We ran r2SCAN+rVV10 on Fm-3m Pt(100) on P42/mnm CrO2(100), fit 2 and found that its work of separation (WoS) is 1.89 J m-2, its shortest nearest-neighbour distance across the interface is 1.98 Å and its contact potential difference is -0.681 eV. When tetragonal MnSn2 (space group I4/mcm, #140) is calculated with r2SCAN+rVV10, the total magnetic moment per atom is 0.0 μB per atom.